DFT results

Crystal & Symmetry & Method & Remark & Result \\
\hline
CaCu$_{2}$GeSe$_{4}$ & I$\bar{4}$2m & HSE06 & - & unit cell volume 389.3 Å³; number of atoms in the cell 16 \\
Ti$_{5}$Ga & Cmmm & r2SCAN & - & unit cell volume 198.7 Å³; number of formula units Z 2; volume per atom 16.56 Å³ \\
Ag3Zn7Ga2 & P2/m & r2SCAN & - & unit cell volume (Z = 1) 192.4 Å³; volume per atom 16.03 Å³ \\
Zn$_{3}$WN$_{4}$ & I$\bar{4}$2m & r2SCAN & - & unit cell volume (Z = 2) 194.1 Å³ \\
AsCl$_{3}$ & Pnma & r2SCAN+D4 & - & unit cell volume 454.4 Å³; number of atoms in the cell 16 \\
Al$_{2}$Co$_{5}$Ni & I4/mmm & BEEF-vdW & - & unit cell volume (Z = 2) 184.4 Å³; volume per atom 11.52 Å³ \\
Na$_{3}$GaH$_{6}$ & Fm$\bar{3}$m & PBEsol & - & unit cell volume 464.3 Å³; number of atoms in the cell 40 \\
K$_{4}$HClBr$_{2}$ & P2/m & SOGGA & - & unit cell volume (8 atoms) 249.1 Å³ \\
Ba$_{3}$Sb$_{2}$P$_{4}$ & P2$_{1}$ & r2SCAN & - & unit cell volume (Z = 2) 551.7 Å³; volume per atom 30.65 Å³ \\
spinel MnCr$_{2}$S$_{4}$ & Fd$\bar{3}$m & r2SCAN & - & unit cell volume (56 atoms) 1032 Å³ \\
HgCdSbBr & Pmma & r2SCAN+D4 & - & unit cell volume 558.2 Å³; number of formula units Z 4; volume per atom 34.89 Å³ \\
Y$_{7}$Cu$_{16}$WO$_{32}$ & P1 & r2SCAN+U & - & unit cell volume (Z = 1) 600.3 Å³ \\
ordered Ga$_{0.75}$Al$_{0.25}$P & P3m1 & PBEsol & - & unit cell volume (8 atoms) 161.3 Å³ \\
TaWCo$_{2}$ & P2$_{1}$/m & r2SCAN & - & unit cell volume 108.1 Å³; number of atoms in the cell 8 \\
PtS & P4$_{2}$/m & GFN1-xTB (tight binding) & - & unit cell volume 284.6 Å³; number of atoms in the cell 16; volume per atom 17.79 Å³ \\
Rh$_{2}$Pt$_{3}$ & I4/mmm & r2SCAN & - & unit cell volume 147.2 Å³; number of formula units Z 2 \\
PtAl & P2/m & PBEsol & doubtful: it relaxed to a cell whose proportions differ from the given one's by over 8% & unit cell volume 28.65 Å³; number of atoms in the cell 2 \\
RuPd2NiSi2 & P3m1 & PBEsol & - & unit cell volume 77.77 Å³; number of atoms in the cell 6 \\
Cu2Ga2Te3S & C2 & HSE06 & - & unit cell volume 403.5 Å³; number of atoms in the cell 16 \\
Tl$_{2}$MgH$_{4}$ & I4/mmm & MACE-MPA-0 (machine-learned potential) & - & unit cell volume 226.7 Å³; number of formula units Z 2 \\
TlPd$_{2}$S$_{3}$ & R$\bar{3}$m & r2SCAN & - & unit cell volume (hexagonal axes, 36 atoms) 793.1 Å³ \\
Ca$_{3}$Mg$_{2}$Cu$_{2}$As$_{4}$ & P$\bar{3}$m1 & r2SCAN & - & unit cell volume 234.1 Å³; number of atoms in the cell 11 \\
Au$_{2}$AgZn & Cmmm & HSE06 & - & unit cell volume 134.6 Å³; number of atoms in the cell 8; volume per atom 16.83 Å³ \\
CsLu$_{7}$Se$_{11}$ & Cmce & vdW-DF-cx & - & unit cell volume (152 atoms) 4209 Å³ \\